{"compound": "Cu₃NbSe₂S₂", "space_group": "F4̄3m", "method": "r2SCAN+rVV10", "volume of the conventional unit cell (Z = 8) [Å³]": 1353}